Simulation summary

MgAgIn (F-43m, No. 216)
functional: r²SCAN
lowest zone-center optical phonon frequency (negative if imaginary): 132.4 cm-1
mean linear expansion coefficient α at 300 K: 17.16 ×10⁻⁶ K⁻¹
Grüneisen coefficient at a temperature of 300 K: 1.703
Cp (300 K): 74.91 J/(mol K)
S(298.15 K): 121.71 J/(mol K)

MgHf2Sn (P4/mmm, No. 123)
functional: r²SCAN
lowest zone-center optical phonon frequency (negative if imaginary): 123.8 cm-1
mean linear expansion coefficient α at 300 K: 9.748 ×10⁻⁶ K⁻¹
Grüneisen coefficient at a temperature of 300 K: 1.508
Cp (300 K): 98.28 J/(mol K)
S(298.15 K): 150.40 J/(mol K)